Simulation summary

BaSbI [P21/m] was studied in HSE06+D3, where its volume equals 35.9 Å³ per atom. Within HSE06@PBE, wurtzite AlN [P63mc] (+0.75% uniaxial strain along [11-20]) is found to have a computed smallest direct gap of 5.468 eV. In the lab, unstrained AlN (hexagonal, P63mc) shows a band gap of 6.28 eV (0 K). The (120) face of monoclinic SrPdP [P21/c] was studied in DFT-r2SCAN, where its surface energy equals 0.79 J/m². Within DFT-PBEsol, rhombohedral NaInO2 [R-3m] (-0.75% [0001] uniaxial strain) is found to have a bulk modulus of 102 GPa. Within DFT (LDA), trigonal YAlN2 [P3m1] ((0001)-plane biaxial strain: +2%, cell clamped out of plane) is found to have a hole mass (harmonic mean over directions) of 2.842 m_e, an energy relative to the unstrained cell of 9.713 meV/atom and a mean in-plane stress, positive in tension of 5.676 GPa. tetragonal Zr4NiZn [I422] was studied in DFT-r2SCAN, where its net moment equals 0.00 μB per atom. Within PET-OMat-S+D3(BJ) (machine-learned potential), anatase-type ZrO2 [I41/amd] is found to have a mean lattice thermal conductivity at 300 K of 11.62 W/(m K), a lattice thermal conductivity across the c axis at 300 K of 14.09 W/(m K), a lattice thermal conductivity along the c axis at 300 K of 6.681 W/(m K) and a mean lattice thermal conductivity at 300 K with a single isotope of each element of 11.73 W/(m K). Measurements on ZrO2 (phase not stated) find a thermal conductivity of 2.09 W/(m K) (ceramic, 293 K, 3-10% porosity), a thermal conductivity of 2.1 W/(m K) (ceramic, 298 K) and a thermal conductivity of 1.98 W/(m K) (ceramic). Within DFT-HSE06, arsenopyrite FeAsS is found to have a computed smallest direct gap of 1.736 eV. In experiments on it, the band gap is 0.78 eV. Within PBE+SOC, cubic TiRh3 [Pm-3m] is found to have a computed band gap of 0.00 eV. In the lab, it shows a band gap of 0 eV (a metal, no gap). orthorhombic LuScS2 [Pmmn] was studied in isotropic Eliashberg theory in PBEsol, where its superconducting temperature by isotropic Eliashberg theory equals 5.4 K. Li3Pb2 [I4/mmm] was studied in DFT-r2SCAN, where its computed band gap equals 0.00 eV. Tl2MgF4 [I4/mmm] was studied in DFT-PBE, where its density equals 6.93 g/cm³, its energy above competing phases equals -13 meV/atom and its cohesive energy equals 3.96 eV/atom. Within DFT-PBE, 3C-SiC [F-43m] ((110)-plane biaxial strain: +4.5%, cell clamped out of plane) is found to have a hole mass (harmonic mean over directions) of 0.488 m_e. In the lab, unstrained SiC (3C, F-43m) shows a hole mass of 0.45 m_e. tetragonal LaScGe [I4/mmm] was studied in DFT-r2SCAN, where its volume equals 25.9 Å³ per atom. Within DFT (LDA), Sr3Ga3SiGe2H3 [R3] is found to have an energy of formation of -0.58 eV per atom. Within DFT-r2SCAN, the (201) surface of La2Pd2Cd [P4/mbm] is found to have a surface energy of 0.90 J/m².